Computed values

Rb3AsO3S in P21/m by DFT-r2SCAN → energy separation ΔE to the next valence band 0.00 eV
Pb2ScSbO6 in C2/c by DFT-r2SCAN → energy separation ΔE to the next valence band 0.16 eV
C2H3Cd2N3O5S in C2/c by r2SCAN+rVV10 → energy separation ΔE to the next valence band 0.00 eV
Rb2CuMgCl5 in Cmc21 by r2SCAN+rVV10 → energy separation ΔE to the next valence band 0.00 eV
Mg3PtH6 in Cmc21 by DFT-r2SCAN → energy separation ΔE to the next valence band 0.00 eV
Sc2Se3 in Immm by DFT-r2SCAN → energy separation ΔE to the next valence band 0.09 eV
SrCl2F2 in C2/m by DFT-r2SCAN → energy separation ΔE to the next valence band 0.32 eV
ZnBeI4 in I222 by r2SCAN+rVV10 → energy separation ΔE to the next valence band 0.00 eV
Na2LiAsSe4 in I-4 by r2SCAN+rVV10 → energy separation ΔE to the next valence band 0.00 eV
RbBeVO4 in Pna21 by DFT-r2SCAN → energy separation ΔE to the next valence band 0.00 eV
Rb2SrTa2O7 in I4/mmm by DFT-r2SCAN → energy separation ΔE to the next valence band 0.00 eV
CsPbYCl6 in P312 by r2SCAN+rVV10 → energy separation ΔE to the next valence band 0.76 eV
BaAl(BO3)F2 in P63/m by DFT-r2SCAN → energy separation ΔE to the next valence band 0.00 eV
C10H18CaCl2F2N2O4 in P21 by r2SCAN+rVV10 → energy separation ΔE to the next valence band 0.00 eV
Cs3HoY2S6 in C2/m by r2SCAN+rVV10 → energy separation ΔE to the next valence band 0.00 eV
KPaAs2 in R-3m by r2SCAN+rVV10 → energy separation ΔE to the next valence band 0.18 eV
SrMg2Al2N4 in Cm by DFT-r2SCAN → energy separation ΔE to the next valence band 0.30 eV
BiInAl2S6 in C2/c by DFT-r2SCAN → energy separation ΔE to the next valence band 0.22 eV
Tl2Tb2HfSe6 in C2/m by r2SCAN+rVV10 → energy separation ΔE to the next valence band 0.53 eV
Ca2BiScO6 in P21/c by DFT-r2SCAN → energy separation ΔE to the next valence band 0.00 eV
C11H12O4 in P-1 by r2SCAN+rVV10 → energy separation ΔE to the next valence band 0.19 eV
CsTl2MgCl5 in Immm by r2SCAN+rVV10 → energy separation ΔE to the next valence band 0.76 eV
C12H18F4O6 in P21212 by r2SCAN+rVV10 → energy separation ΔE to the next valence band 0.00 eV
NaLiPb2Cl6 in R3 by r2SCAN+rVV10 → energy separation ΔE to the next valence band 0.12 eV